Simulation summary

tetragonal HfRhPtIn [I-4m2, no. 119] / r2SCAN / calculated energy band gap: 0.00 eV
t-ZrO2 (100)/hexagonal GaN (11-20) / r2SCAN+rVV10 / work of separation: 1.46 J/m2 / shortest interatomic distance across the interface: 1.90 angstrom / interface dipole potential step ΔV: -1.67 eV
HfSe2/PtS2 bilayer / r2SCAN+rVV10 with HSE06 band edges (remark: this method failed a lab check: barrier for holes) / valence band offset (PtS2 relative to HfSe2): -1.002 eV
SrLaO2At [P21/m] / r2SCAN+rVV10 / electric field gradient Vzz at Sr: 8.33 ×10²¹ V/m² / EFG asymmetry parameter η at the Sr site: 0.43 / Sr quadrupolar coupling constant CQ (absolute value): 61.4 MHz / frequency of the uppermost Sr NQR line: 10.1 MHz / electric field gradient Vzz at La: 15.2 ×10²¹ V/m² / EFG asymmetry parameter η at the La site: 0.10